Computed values

(001)-oriented CuBaP2O7 surface (P-1, no. 2), CuPO3-terminated, with O beneath
functional: r²SCAN
energy of the lowest unoccupied surface state below the CBM: 0.21 eV
mean in-plane tensile surface stress: -0.1 N/m

Y2CoF8 (C2/m), (11-1) surface, ending in F over YF, F and F
functional: r²SCAN+U
energy of the lowest unoccupied surface state below the CBM: 0.19 eV
mean in-plane tensile surface stress: -0.4 N/m